First-principles data

compound  symmetry  case  theory  surface energy [J m⁻²]
Ge$_2$Mg$_2$NiZn  P$\bar{4}$m2  (001)-oriented surface, spin polarization neglected  DFT-PBEsol  0.84
Bi$_2$Ti  Fddd  (100)-oriented surface, film 8.6 angstroms in thickness  PET-MAD-S 1.6 (machine-learned potential)  0.75
bilayer Ruddlesden-Popper Mo$_2$O$_7$Sr$_3$  -  (001)-oriented surface  DFT-r2SCAN  0.84
SeSr$_4$Te$_3$  P2/c  (010)-oriented surface, top layer Sr$_2$Te$_2$, then Sr$_2$TeSe  r2SCAN+rVV10  0.75
AlAu$_2$BaGa  P4/nmm  (100)-oriented surface, film 4.6 angstroms in thickness  MACE-MPA-0 (machine-learned potential)  0.58
Ni2Si  Pnma  (100) surface, no spin  DFT-r2SCAN  1.96
α-calcium tetrahydroborate  Fddd  (001)-oriented surface, top layer 2 H, then BH$_2$  DFT-r2SCAN  0.21
Hf$_5$Sn$_4$  P6$_3$/mcm  (10$\bar{1}$0)-oriented surface  DFT-r2SCAN  1.41